Simulation summary

1. BSiPN4 (R3): PET-OMat-S (machine-learned potential) unit cell volume (hexagonal axes) 250.8 Å³, number of formula units Z 3, volume per atom 11.94 Å³
2. Pd8In3Bi (P-6m2): GGA-PBE unit cell volume (12 atoms) 211.6 Å³